Q: What does G0W0@r²SCAN give for Cu5Zn4Al in P-3m1?
A: The inelastic mean free path of electrons at 5 eV by G0W0 is 3.9 nm, the lifetime of holes at 2 eV by G0W0 is 18.0 fs and the inelastic mean free path of holes at 2 eV by G0W0 is 6.1 nm.